- B4LuW (Pbam), temperature: 600, bands: hse06, carriers: holes, doping: 19: strained cells' levels (r2SCAN, without spin-orbit coupling) valence-band deformation potential 3.3 eV
- Ga4Se7Sn (Pc): strained cells' levels (r2SCAN, without spin-orbit coupling) valence-band deformation potential 0.7 eV
- ZrNF (P21/c): strained cells' levels (r2SCAN, without spin-orbit coupling) valence-band deformation potential 2.9 eV
- C4Si19 (P-43n), temperature: 900, bands: hse06, carriers: holes, doping: 19: strained cells' levels (r2SCAN, without spin-orbit coupling) valence-band deformation potential 1.0 eV